When W9Nb (No. 123) (partner: Zn(0001)) is calculated with r²SCAN+rVV10, the Wad on Zn(0001) (r²SCAN+rVV10) is 3.35 J/m2, the wetting ratio with the zinc (0001) surface calculated using r2SCAN with the rVV10 van der Waals correction is 2.81 and the interface energy with Zn(0001) (r2SCAN+rVV10) is 1.04 J/m2.